Simulation summary

BaMn2Sn2 (I4/mmm) / HSE12 / total magnetization: 0.00 μB per formula unit
YbO (Fm-3m) / r²SCAN / total magnetization: 0.00 μB per formula unit
tetragonal ScMnRuSi2 (I-4m2, No. 119) / SCAN+rVV10 / total magnetization: 2.82 μB per formula unit
trigonal Sr3N2 (P-3m1, No. 164) / r²SCAN / total magnetization: 0.00 μB per formula unit
Cu2NiSnO4 (P2/m) / TM (remark: other calculations of this phase find no net moment) / total magnetization: 2.0 μB per formula unit
orthorhombic RbHgAuSe2 (Cmme, No. 67) / r²SCAN+rVV10 / total magnetization: 0.00 μB per formula unit
tetragonal Pd9Ni2Se (P4/mmm, No. 123) / GGA-PBEsol (remark: doubtful; another spin order may be lower) / total magnetization: 3.38 μB per formula unit
orthorhombic NaAlGeO4 (Pmc2_1, No. 26) / r²SCAN / total magnetization: 0.00 μB per formula unit
monoclinic SrNiHfS3 (P2_1/m, No. 11) / r²SCAN / total magnetization: 0.07 μB per formula unit
orthorhombic BaMg2N2 (Pnma, No. 62) / r²SCAN / total magnetization: 0.00 μB per formula unit
tetragonal Be3P4O13 (P4_12_12, No. 92) / r²SCAN / total magnetization: 0.00 μB per formula unit
monoclinic B2P2O7F2 (C2, No. 5) / r²SCAN / total magnetization: 0.00 μB per formula unit
monoclinic BaLaNbO5 (P2_1/c, No. 14) / r²SCAN / total magnetization: 0.00 μB per formula unit
triclinic Mn2As2Se5S3 (P1, No. 1) / HSE (remark: another spin order may be lower) / total magnetization: 4.4 μB per formula unit
monoclinic Li2GeO3 (C2/m, No. 12) / r²SCAN / total magnetization: 0.00 μB per formula unit
Ti3IrCo2 (P4/mmm) / HSE12 / total magnetization: 2.53 μB per formula unit
Ti2TaVC4 (P2/m) / r²SCAN / total magnetization: 0.37 μB per formula unit
trigonal Fe(OH)F (P-3m1, No. 164) / r²SCAN+rVV10 / total magnetization: 4.0 μB per formula unit
FePd2Pt (P21/m) / r²SCAN / total magnetization: 4.4 μB per formula unit
Al4GeSe2 (R-3m) / r²SCAN / total magnetization: 0.00 μB per formula unit
tetragonal CrMnSbO6 (P4_2nm, No. 102) / PBE+U / total magnetization: 0.00 μB per formula unit
Bi2O2Te (I4/mmm) / HSE / total magnetization: 0.00 μB per formula unit
Mg2Pt2Al5B (P4/mbm) / r²SCAN / total magnetization: 0.00 μB per formula unit
orthorhombic MoO2Cl2 (Fmm2, No. 42) / GGA-PBE / total magnetization: 0.00 μB per formula unit
orthorhombic Zn3In2VO8F (Cmc2_1, No. 36) / HSE / total magnetization: 0.00 μB per formula unit
La3Sc4Ga4 (Immm) / r²SCAN / total magnetization: 2.23 μB per formula unit
orthorhombic LaNiAl2 (Pmma, No. 51) / r²SCAN / total magnetization: 0.00 μB per formula unit
monoclinic Cs2LiFe(AsO4)2 (Pc, No. 7) / r²SCAN+U / total magnetization: 0.00 μB per formula unit
tetragonal Mg4CoO5 (I4/m, No. 87) / r²SCAN / total magnetization: 0.00 μB per formula unit
monazite-type EuPO4 / HSE / total magnetization: 6.0 μB per formula unit
tetragonal KBa2Au4 (I-42d, No. 122) / r²SCAN / total magnetization: 0.00 μB per formula unit
YTiS (P4/nmm) / GGA-PBEsol / total magnetization: 0.48 μB per formula unit